Simulation summary

crystal & space group & theory & result \\
\hline
ZrSn$_{3}$Se$_{8}$ & P2/m & r2SCAN+D3(BJ) & cell volume V (12 atoms) 315.2 Å³ \\
Nb & - & r2SCAN-L & cell volume V 36.25 Å³; number of atoms in the cell 2; volume per atom 18.13 Å³ \\
TiRh$_{6}$Al$_{5}$ & Cmmm & PET-OMat-S (machine-learned potential) & cell volume V (24 atoms) 330.8 Å³ \\
LiYbW$_{2}$O$_{8}$ & P2/c & revPBE+D3 & cell volume V (24 atoms) 291.1 Å³ \\
Sr$_{2}$B$_{5}$O$_{9}$(OH) & P2$_{1}$/c & r²SCAN & cell volume V 774.0 Å³; number of formula units Z 4 \\
Br & P2$_{1}$/c & optB88-vdW & cell volume V (4 atoms) 125.8 Å³ \\
Ca$_{2}$Cu$_{2}$AsSb & Pmmn & GGA-PBEsol & cell volume V 250.4 Å³; number of atoms in the cell 12; volume per atom 20.87 Å³ \\
CoNiGe2 & Pmc21 & PET-MAD-S 1.6 (machine-learned potential) & cell volume V (8 atoms) 104.4 Å³; volume per atom 13.06 Å³ \\